First-principles data

Calculations on Ge on C's site next to interstitial C in C (Fd-3m) with HSE06 yield a binding energy (positive if they attract) (Ge_C(0) + C_i(+1) → Ge_C–C_i(+1)) of 1.23 eV, a binding energy (positive if they attract) (Ge_C(0) + C_i(0) → Ge_C–C_i(0)) of 1.38 eV and a binding energy (positive if they attract) (Ge_C(0) + C_i(-1) → Ge_C–C_i(-1)) of 2.55 eV.
Calculations on the (110) surface of BaNb8O14 (Pbam) (ending in Ba2O2 over Nb and, on the other side, ending in Nb over 2 O) with r²SCAN yield a mean surface energy of 1.33 J/m² and a mean tensile surface stress averaged over directions of -0.6 N/m.
With r2SCAN+U+rVV10 shifted to the HSE06 gap, we obtain for V₃As₂O₉ (P4bm) a refractive index at long wavelengths of 2.09, an electronic permittivity of 4.37, a refractive index at 589 nm of 2.14, a birefringence at long wavelengths of 0.177, a birefringence at 589 nm of 0.187 and a Abbe number of 28.
With r2SCAN+rVV10, we obtain for tin selenide (Sn₃Se₄) (R3̄m) a mean phonon frequency (Sn) of 98 cm-1 and a mean phonon frequency (Se) of 118 cm-1.
Calculations on sodium scandium neptunium sulfide (Na₃ScNp₂S₆) (C2/m) with r²SCAN yield a field gradient Vzz (Sc) of -0.24 ×10²¹ V/m², a field gradient's asymmetry (Sc) of 0.10, a quadrupole coupling size (Sc) of 1.30 MHz and a highest NQR line (Sc) of 0.279 MHz.
Calculations on KNdGeS₄ (P2₁) with r²SCAN yield a density of 3.43 g/cm³ and an energy above competing phases of -35 meV/atom.
With r²SCAN, we obtain for Hf3Ag2In3 (Immm) a field gradient Vzz (Ag) of 1.88 ×10²¹ V/m² and a field gradient's asymmetry (Ag) of 0.21.
Calculations on the Zr-V-Rh compound Zr₂VRh (P4/mmm) with r²SCAN yield a states at the Fermi level per eV per atom of its element (Zr 4d) of 0.96, a states at the Fermi level per eV per atom of its element (V 3d) of 0.82 and a states at the Fermi level per eV per atom of its element (Rh 4d) of 0.43.
Calculations on HfNb2VN4 (P3m1) with HSE06 yield a density of states within about 0.4 eV of the Fermi level of 0.209 states/eV per atom.
With r²SCAN, we obtain for YFeIr (Imma) a reflectance (450 nm) of 55 %, a reflectance (550 nm) of 53 %, a reflectance (633 nm) of 54 % and a reflectance (650 nm) of 54 %.
Calculations on thallium osmium bromide (Tl₂OsBr₆) (I4/mmm) with r2SCAN+rVV10 yield a distance to the next valence band of its spin of 0.42 eV.
With r2SCAN+rVV10, we obtain for SiTe₂(0001)/ε-GaSe(0001) a shortest distance across of 4.03 Å and an interface dipole of -0.0289 eV.
Calculations on Rb3KO2 (C2/m) with r2SCAN+rVV10 shifted to the HSE06 gap yield a refractive index at 589 nm (at 38° from c) of 1.83, a refractive index at 589 nm (at 48° from a) of 1.84 and a refractive index at 589 nm (along b) of 1.84.
Calculations on BiMn2O6 (P-31m) with r2SCAN+U yield a log moment slope with log volume of 0.39 and a hydrostatic bulk modulus of 173 GPa.
With r²SCAN, we obtain for LiBaPO₄ (P31c) an electrons per atom (filled shells, Ba 5p) of 5.9, a band centre from the valence band top (filled shells, Ba 5p) of -10.40 eV, an electrons per atom (filled shells, P 3p) of 1.1, a band centre from the valence band top (filled shells, P 3p) of -4.57 eV, an electrons per atom (filled shells, O 2p) of 5.2 and a band centre from the valence band top (filled shells, O 2p) of -2.28 eV.
With r2SCAN + SOC, we obtain for holes in niobium vanadium oxide (Nb₉VO₂₅) (I4̄) (remark: The holes are so heavy that they may hop rather than move in bands, which the calculation assumes) a highest power factor over relaxation time (600 K) of 7.6 ×10¹⁰ W/(m K² s) and a highest power factor over relaxation time (900 K) of 10 ×10¹⁰ W/(m K² s).
Calculations on copper zinc indium sulfide (Cu₂ZnIn₂S₅) (Cm) with r²SCAN yield a bulk modulus of 74 GPa.
Calculations on PdSnS (P213) with r²SCAN (remark: signs depend on the cell's orientation) yield a piezoelectric strain coefficient (d14) of -1.4 pC/N.
With r²SCAN, we obtain for the 119Sn Mössbauer spectrum of Rh-Sn compound Rh₂Sn₅ (C2/c) a mean isomer shift against CaSnO3 or SnO2 of 2.11 mm/s.
Calculations on the (01-1) surface of Cu9O2(PO4)4(OH)2 (P-1) (ending in O over Cu, from the bulk band edges) with r²SCAN yield a surface ionization energy of 6.44 eV.
Calculations on Sr₂OI₂ (Ibam) with r2SCAN+rVV10 yield a calculated least direct gap with spin-orbit coupling of 3.77 eV.
Calculations on BaZrO3 (Imma) with r²SCAN yield a highest polar longitudinal frequency of 691 cm-1.
Calculations on yttrium scandium chromium sulfide (Y₂ScCrS₆) (P2₁/c) with r²SCAN yield a distance to the next valence band of its spin of 0.11 eV.
Calculations on the neutral point defect Oᵢ in ordered In₀.₈₇₅Al₀.₁₂₅P (Fmm2) (32-atom supercell, referenced to the pure elements) with TM (remark: doubtful: it includes the strain energy of another functional's geometry) yield a defect formation energy of -2.26 eV.